K2PtS2 in #71 by HSEsol → cell volume 235.1 Å³, number of formula units Z 2
Sr2SnTiO6 in #123 by AM05 → unit-cell volume 127.2 Å³, number of atoms in the cell 10
ZrNbFe2P2 in #31 by r2SCAN meta-GGA → cell volume (Z = 2) 158.1 Å³
K5InSe4 in #31 by r²SCAN+rVV10 → unit cell volume 727.2 Å³, number of formula units Z 2
ordered Hf2NiAs0.5P0.5 in #2 by MACE-MPA-0 (machine-learned potential) → cell volume V (16 atoms) 266.0 Å³
ordered RbCu2Te0.5S1.5 in #123 by r2SCAN meta-GGA → unit cell volume 434.2 Å³, number of atoms in the cell 20
Hf3C2As2 in R-3m by DFT (PBEsol) → unit cell volume (hexagonal axes) 312.9 Å³, number of atoms in the cell 21, volume per atom 14.90 Å³
SrPtAs in #194 by r²SCAN+rVV10 → volume of the conventional unit cell (Z = 2) 139.9 Å³, volume per atom 23.32 Å³
TaMo2Te6 in #12 by r²SCAN+rVV10 → unit-cell volume 475.4 Å³, number of atoms in the cell 18
GaAl4P2As3 in R3m by GFN1-xTB (tight binding) → unit-cell volume (hexagonal axes) 655.6 Å³, number of atoms in the cell 30, volume per atom 21.85 Å³
Pd2NiSiGe3 in Cm by MACE-MPA-0 (machine-learned potential) → volume of the unit cell (28 atoms) 454.5 Å³
Si40C39 in #82 by r2SCAN meta-GGA → cell volume 1650 Å³, number of formula units Z 2, volume per atom 10.44 Å³
IrCr2BiO8 in Cmmm by MACE-MPA-0 (machine-learned potential) → cell volume 278.9 Å³, number of formula units Z 2
AgGa3As2S2 in #115 by PET-MAD-S 1.6 (machine-learned potential) → conventional cell volume 178.7 Å³, number of formula units Z 1
CaYSn2 in Amm2 by PET-OMAD-S (machine-learned potential) → unit cell volume (Z = 2) 220.7 Å³
α-SnS in Pnma by DFT-LDA (remark: doubtful: it relaxed to a cell whose proportions differ from the given one's by over 8%) → volume of the unit cell 181.4 Å³, number of atoms in the cell 8
CaYB4C4 in #83 by DFT (PBEsol) → unit cell volume 101.5 Å³, number of atoms in the cell 10
RaO in #194 by HISS → conventional cell volume 89.08 Å³, number of atoms in the cell 4
Mg2GaAl2 in #10 by PET-MAD-S 1.6 (machine-learned potential) → cell volume V (Z = 1) 92.41 Å³
Zn2PCl in #26 by r²SCAN+rVV10 → unit cell volume 171.0 Å³, number of formula units Z 2, volume per atom 21.38 Å³
GeSi2As3 in C2/m by optB86b-vdW → unit cell volume 551.8 Å³, number of formula units Z 4
Co2MnNiB2 in Fmm2 by DFT (PBEsol) → cell volume V 207.7 Å³, number of formula units Z 4, volume per atom 8.652 Å³
Tl4Sn3O8 in #164 by r2SCAN meta-GGA → conventional cell volume 314.5 Å³, number of atoms in the cell 15
Sc3Pd2Zn in #123 by HSE06 hybrid DFT → unit-cell volume (Z = 1) 109.8 Å³, volume per atom 18.30 Å³